First-principles data

Formula & Symmetry & Functional & Result \\
\hline
Zn$_{2}$PBr & P3m1, No. 156 & PET-OMat-S+D3(BJ) (machine-learned potential) & unit cell volume 93.68 Å³; number of atoms in the cell 4 \\
TaSbS$_{5}$ & I4mm, No. 107 & GGA-PBE & unit cell volume (Z = 2) 526.0 Å³ \\
Sn3Si4C3Ge4 & R3m & rVV10 & unit cell volume (hexagonal axes) 807.4 Å³; number of formula units Z 3; volume per atom 19.22 Å³ \\
ordered Zn$_{0.5}$Hg$_{0.5}$Se$_{0.5}$Te$_{0.5}$ & P3m1, No. 156 & GGA-PBE & unit cell volume 120.0 Å³; number of atoms in the cell 4; volume per atom 29.99 Å³ \\
CaClF & Pnma & GGA-PBE & unit cell volume 254.8 Å³; number of formula units Z 4 \\
CrB-type YGe & Cmcm & optB88-vdW & unit cell volume (8 atoms) 186.0 Å³ \\
In & Pm$\bar{3}$m, No. 221 & GGA-PBEsol & unit cell volume 27.32 Å³; number of atoms in the cell 1 \\
Th$_{2}$Sb$_{2}$AsS & P4mm, No. 99 & GGA-PBEsol & unit cell volume 149.6 Å³; number of formula units Z 1 \\
Ni$_{3}$Mg$_{10}$O$_{16}$ & C2/m, No. 12 & r2SCAN+U & unit cell volume (Z = 4) 1138 Å³ \\
Ag9Cu & P4/m & PET-OMAD-S (machine-learned potential) & unit cell volume (10 atoms) 161.2 Å³ \\
γ′-Co$_{3}$Nb & - & GGA-PBEsol & unit cell volume 46.03 Å³; number of atoms in the cell 4; volume per atom 11.51 Å³ \\
CoCr$_{3}$ & Pmmm, No. 47 & MEAM (force field) & unit cell volume 46.84 Å³; number of formula units Z 1 \\
W$_{3}$VKO$_{12}$ & P1, No. 1 & r²SCAN & unit cell volume (Z = 1) 265.7 Å³ \\
Ga$_{4}$Sb$_{3}$As & Cm, No. 8 & LDA & unit cell volume 421.8 Å³; number of formula units Z 2; volume per atom 26.36 Å³ \\
AuNi$_{2}$Ba$_{2}$ & Immm, No. 71 & r²SCAN & unit cell volume 244.6 Å³; number of atoms in the cell 10 \\
BiLi$_{2}$Se$_{2}$Br & R3m, No. 160 & r²SCAN & unit cell volume (hexagonal axes) 470.9 Å³; number of formula units Z 3 \\